* BaSrHfNbO₆ [F4̄3m]: r²SCAN hydrostatic bulk modulus 177 GPa
* BaLaIn [P4/nmm]: r²SCAN hydrostatic bulk modulus 23.5 GPa
* TiVPd4 [Pmmm]: r²SCAN hydrostatic bulk modulus 172 GPa
* Ba2IrPt3Ge4 [P-4m2]: r²SCAN hydrostatic bulk modulus 82.5 GPa
* BaGa2O4 [Cmc21]: r²SCAN hydrostatic bulk modulus 77.3 GPa
* Y2TiRuSi2 [P-4m2]: r²SCAN hydrostatic bulk modulus 105 GPa
* Bi₆TiO₈(PO₄)₂ [C2]: r²SCAN hydrostatic bulk modulus 58.4 GPa
* VMo₂Si₆ [C222]: r²SCAN hydrostatic bulk modulus 205 GPa
* AgNbS₄ [P1]: r²SCAN hydrostatic bulk modulus 15.4 GPa
* CrAsSe₄ [C2/m]: r2SCAN+rVV10 hydrostatic bulk modulus 23.0 GPa